Er3Rh7P4 (C2/m); r2SCAN (remark: 4f moments left out); total spin moment per formula unit: 0.00 μB
MnTe (R-3m, rhombohedral); PBE0; magnetic moment: 0.00 μB per formula unit
TlAgS (Pnma, orthorhombic); r2SCAN; magnetic moment: 0.00 μB per formula unit
Zn3CrS4 (I222); r2SCAN+rVV10 (remark: the magnetic order is undecided); net magnetisation: 4.0 μB per formula unit